Compound	Space group	System	measured	Theory	Result
SrYScTe4	P2/m	-	-	r2SCAN and r2SCAN+rVV10	maximum polar LO phonon wavenumber 242 1/cm
WNiSe4	P2/c	uniaxially strained by +1.5% along [100]	-	DFT-HSE06	average DOS within approximately ±0.4 eV of the Fermi level 0.453 states/eV per atom
AgIrAsO6	P-31c	-	-	DFT-HSE06	computed band-gap energy 0.05 eV
InP3O9	Cc	-	InP3O9 (phase not stated): band gap 5.6 eV	GW (G0W0@r2SCAN)	computed minimum vertical gap between the valence and conduction bands 8.28 eV; quasiparticle weight at the valence band maximum 0.81; QP weight at the CBM 0.86; computed Eg (with SOC) 8.29 eV; computed smallest same-k valence-to-conduction gap with SOC 8.29 eV